Calculated properties

| compound | space group | method | volume [Å³/atom] |
|---|---|---|---|
| Zr3C2O2 | R-3m | r²SCAN | 12 |